tetragonal V₂Pt₉Al (P4/mmm, tetragonal) by r²SCAN+SOC => orbital moment μL of V for spins parallel to the c axis 0.034 Bohr magnetons
monoclinic Ba₆TeSe₅ (C2/m, monoclinic) by r²SCAN+rVV10 and r²SCAN => wavenumber of the most intense infrared band 106 cm-1, integrated intensity of the strongest infrared absorption band 423 km/mol, total integrated IR intensity 2175 km/mol, wavenumber of the highest-lying longitudinal polar phonon 171 cm-1
monoclinic KNaZnS₂ (C2/c, monoclinic) by r²SCAN+SOC => r2SCAN+SOC band gap 2.98 eV
Mg2AgSn (P4/mmm), (100) surface, ending in half a plane of Mg over AgSn by r²SCAN => γ_surf 0.79 J m-2
CrTi2S6 (C2/m), at 600 K by r²SCAN+rVV10 => median free path of the heat carriers 24 nm, median vg (heat carriers) 3.5 km/s, median lifetime of heat-carrying phonons 6.0 ps
La2Zr2O7 (Fd-3m) by r²SCAN+rVV10 => calculated energy band gap 4.51 eV
rhombohedral RbHoSeS (R3m, rhombohedral) by HSE (remark: 4f levels left out) => calculated smallest direct band-gap energy Eg,dir 3.67 eV
cubic Cs₃MnH₆ (Fm3̄m, cubic) by r²SCAN => L* (CIELAB colour) 32, colour parameter a* -1, b* coordinate in CIELAB colour space -8, CIELAB chroma 8